First-principles data

rhombohedral Ti3Sb2(PO4)6 [R3] | r²SCAN shifted to the HSE06 gap | threshold energy for direct absorption of 1 per micrometer 3.86 eV | computed absorption edge offset above E_g 0.01 eV | threshold energy for direct absorption of 10 per micrometer 4.43 eV | α_direct at λ = 589 nm 0.00 per μm | theoretical maximum power conversion efficiency of a 0.5 μm thick solar cell from direct absorption 0.1 %
monoclinic C14H16CdCl4N2 [P2_1/c] | r²SCAN+rVV10 shifted to the HSE06 gap | threshold energy for direct absorption of 1 per micrometer 3.43 eV | computed absorption edge offset above E_g 0.03 eV | threshold energy for direct absorption of 10 per micrometer 3.45 eV | α_direct at λ = 589 nm 0.00 per μm | theoretical maximum power conversion efficiency of a 0.5 μm thick solar cell from direct absorption 1.4 %
orthorhombic NiGeO3 [Pmma] | r²SCAN+U shifted to the HSE06 gap | threshold energy for direct absorption of 1 per micrometer 3.84 eV | computed absorption edge offset above E_g 0.97 eV | threshold energy for direct absorption of 10 per micrometer 4.51 eV | α_direct at λ = 589 nm 0.00 per μm | theoretical maximum power conversion efficiency of a 0.5 μm thick solar cell from direct absorption 0.5 %
monoclinic K3Co2F7 [C2] | r²SCAN+U shifted to the HSE06 gap | threshold energy for direct absorption of 1 per micrometer 6.11 eV | computed absorption edge offset above E_g 1.01 eV | threshold energy for direct absorption of 10 per micrometer 7.23 eV | α_direct at λ = 589 nm 0.00 per μm | theoretical maximum power conversion efficiency of a 0.5 μm thick solar cell from direct absorption 0.0 %
rhombohedral Bi3Zn2Ta3O14 [R-3m] | r²SCAN shifted to the HSE06 gap + spin-orbit coupling | threshold energy for direct absorption of 1 per micrometer 3.28 eV | computed absorption edge offset above E_g 0.25 eV | threshold energy for direct absorption of 10 per micrometer 3.69 eV | α_direct at λ = 589 nm 0.00 per μm | theoretical maximum power conversion efficiency of a 0.5 μm thick solar cell from direct absorption 2.4 %
rhombohedral C3H18N3Na3O9S3 [R-3] | r²SCAN+rVV10 shifted to the HSE06 gap | threshold energy for direct absorption of 1 per micrometer 4.27 eV | computed absorption edge offset above E_g 0.07 eV | threshold energy for direct absorption of 10 per micrometer 4.66 eV | α_direct at λ = 589 nm 0.00 per μm | theoretical maximum power conversion efficiency of a 0.5 μm thick solar cell from direct absorption 0.0 %
triclinic C11H14BrNO3S [P-1] | r²SCAN+rVV10 shifted to the HSE06 gap | threshold energy for direct absorption of 1 per micrometer 4.91 eV | computed absorption edge offset above E_g 0.16 eV | threshold energy for direct absorption of 10 per micrometer 5.03 eV | α_direct at λ = 589 nm 0.00 per μm | theoretical maximum power conversion efficiency of a 0.5 μm thick solar cell from direct absorption 0.0 %
orthorhombic GdAuO3 [Pbcm] | r²SCAN shifted to the HSE06 gap | threshold energy for direct absorption of 1 per micrometer 3.76 eV | computed absorption edge offset above E_g 0.09 eV | threshold energy for direct absorption of 10 per micrometer 4.16 eV | α_direct at λ = 589 nm 0.00 per μm | theoretical maximum power conversion efficiency of a 0.5 μm thick solar cell from direct absorption 0.4 %
rhombohedral Ra4NiRe2O12 [R-3m] | r²SCAN+U shifted to the HSE06 gap | threshold energy for direct absorption of 1 per micrometer 3.56 eV | computed absorption edge offset above E_g 0.17 eV | threshold energy for direct absorption of 10 per micrometer 3.69 eV | α_direct at λ = 589 nm 0.00 per μm | theoretical maximum power conversion efficiency of a 0.5 μm thick solar cell from direct absorption 1.1 %
Pb4Ti2Ta2O13 [Imm2] | r²SCAN shifted to the HSE06 gap | threshold energy for direct absorption of 1 per micrometer 3.42 eV | computed absorption edge offset above E_g 0.85 eV | threshold energy for direct absorption of 10 per micrometer 4.19 eV | α_direct at λ = 589 nm 0.00 per μm | theoretical maximum power conversion efficiency of a 0.5 μm thick solar cell from direct absorption 1.4 %
FrAgGeO3 [C2/m] | r²SCAN shifted to the HSE06 gap | threshold energy for direct absorption of 1 per micrometer 4.22 eV | computed absorption edge offset above E_g 1.12 eV | threshold energy for direct absorption of 10 per micrometer 4.98 eV | α_direct at λ = 589 nm 0.00 per μm | theoretical maximum power conversion efficiency of a 0.5 μm thick solar cell from direct absorption 0.3 %
monoclinic KCl5 [Cm] | r²SCAN+rVV10 shifted to the HSE06 gap | threshold energy for direct absorption of 1 per micrometer 3.91 eV | computed absorption edge offset above E_g 0.25 eV | threshold energy for direct absorption of 10 per micrometer 4.29 eV | α_direct at λ = 589 nm 0.00 per μm | theoretical maximum power conversion efficiency of a 0.5 μm thick solar cell from direct absorption 0.1 %
orthorhombic Rb2CdCl3F [Immm] | r²SCAN+rVV10 shifted to the HSE06 gap | threshold energy for direct absorption of 1 per micrometer 5.54 eV | computed absorption edge offset above E_g 0.55 eV | threshold energy for direct absorption of 10 per micrometer 6.20 eV | α_direct at λ = 589 nm 0.00 per μm | theoretical maximum power conversion efficiency of a 0.5 μm thick solar cell from direct absorption 0.0 %
K2TiSi6O15 [P-1] | r²SCAN shifted to the HSE06 gap | threshold energy for direct absorption of 1 per micrometer 5.47 eV | computed absorption edge offset above E_g 0.20 eV | threshold energy for direct absorption of 10 per micrometer 5.81 eV | α_direct at λ = 589 nm 0.00 per μm | theoretical maximum power conversion efficiency of a 0.5 μm thick solar cell from direct absorption 0.0 %
monoclinic PrDyO2(OH)2 [Pm] | r²SCAN shifted to the HSE06 gap (remark: 4f levels left out) | threshold energy for direct absorption of 1 per micrometer 5.85 eV | computed absorption edge offset above E_g 0.49 eV | threshold energy for direct absorption of 10 per micrometer 6.23 eV | α_direct at λ = 589 nm 0.00 per μm | theoretical maximum power conversion efficiency of a 0.5 μm thick solar cell from direct absorption 0.0 %
tetragonal K2NiCl4 [I4/mmm] | r²SCAN+U+rVV10 shifted to the HSE06 gap | threshold energy for direct absorption of 1 per micrometer 4.28 eV | computed absorption edge offset above E_g 0.23 eV | threshold energy for direct absorption of 10 per micrometer 4.41 eV | α_direct at λ = 589 nm 0.00 per μm | theoretical maximum power conversion efficiency of a 0.5 μm thick solar cell from direct absorption 0.0 %
Ba3O2At2 [C2/m] | r²SCAN shifted to the HSE06 gap + spin-orbit coupling | threshold energy for direct absorption of 1 per micrometer 3.45 eV | computed absorption edge offset above E_g 0.09 eV | threshold energy for direct absorption of 10 per micrometer 4.47 eV | α_direct at λ = 589 nm 0.00 per μm | theoretical maximum power conversion efficiency of a 0.5 μm thick solar cell from direct absorption 1.5 %
TlMgScCl6 [P-31c] | r²SCAN+rVV10 shifted to the HSE06 gap | threshold energy for direct absorption of 1 per micrometer 4.79 eV | computed absorption edge offset above E_g 0.26 eV | threshold energy for direct absorption of 10 per micrometer 4.90 eV | α_direct at λ = 589 nm 0.00 per μm | theoretical maximum power conversion efficiency of a 0.5 μm thick solar cell from direct absorption 0.0 %
trigonal Ba4CaMn2O9 [P321] | r²SCAN+U shifted to the HSE06 gap | threshold energy for direct absorption of 1 per micrometer 4.18 eV | computed absorption edge offset above E_g 0.06 eV | threshold energy for direct absorption of 10 per micrometer 4.28 eV | α_direct at λ = 589 nm 0.00 per μm | theoretical maximum power conversion efficiency of a 0.5 μm thick solar cell from direct absorption 0.0 %
monoclinic MnPO4 [C2/c] | r²SCAN+U shifted to the HSE06 gap | threshold energy for direct absorption of 1 per micrometer 3.33 eV | computed absorption edge offset above E_g 0.02 eV | threshold energy for direct absorption of 10 per micrometer 3.72 eV | α_direct at λ = 589 nm 0.00 per μm | theoretical maximum power conversion efficiency of a 0.5 μm thick solar cell from direct absorption 2.1 %
orthorhombic Gd3AlS6 [Cmc2_1] | r²SCAN shifted to the HSE06 gap | threshold energy for direct absorption of 1 per micrometer 3.28 eV | computed absorption edge offset above E_g 0.15 eV | threshold energy for direct absorption of 10 per micrometer 3.59 eV | α_direct at λ = 589 nm 0.00 per μm | theoretical maximum power conversion efficiency of a 0.5 μm thick solar cell from direct absorption 2.4 %
monoclinic ZnCr3O(PO4)3 [P2_1/m] | r²SCAN+U shifted to the HSE06 gap | threshold energy for direct absorption of 1 per micrometer 3.75 eV | computed absorption edge offset above E_g 0.19 eV | threshold energy for direct absorption of 10 per micrometer 5.39 eV | α_direct at λ = 589 nm 0.00 per μm | theoretical maximum power conversion efficiency of a 0.5 μm thick solar cell from direct absorption 0.5 %
KHg2O2I [P6222] | r²SCAN+rVV10 shifted to the HSE06 gap | threshold energy for direct absorption of 1 per micrometer 3.65 eV | computed absorption edge offset above E_g 0.75 eV | threshold energy for direct absorption of 10 per micrometer 3.89 eV | α_direct at λ = 589 nm 0.00 per μm | theoretical maximum power conversion efficiency of a 0.5 μm thick solar cell from direct absorption 1.2 %
orthorhombic Mg2AsN3 [Cmc2_1] | r²SCAN shifted to the HSE06 gap | threshold energy for direct absorption of 1 per micrometer 4.27 eV | computed absorption edge offset above E_g 0.17 eV | threshold energy for direct absorption of 10 per micrometer 5.21 eV | α_direct at λ = 589 nm 0.00 per μm | theoretical maximum power conversion efficiency of a 0.5 μm thick solar cell from direct absorption 0.0 %